trigonal Zr₃SSeTe₄ (P3m1), +2% (0001) biaxial strain / r²SCAN+rVV10 / strain component in the direction normal to (0001): -1.192 %
rhombohedral BaCu₄As₂ (R-3m), +1.6% (0001) biaxial strain / r²SCAN / strain component in the direction normal to (0001): -0.934 %
trigonal V₂Pt₃S₄Se₆ (P3m1), +0.75% (0001) biaxial strain / r²SCAN+D3(BJ) / strain component in the direction normal to (0001): -1.371 %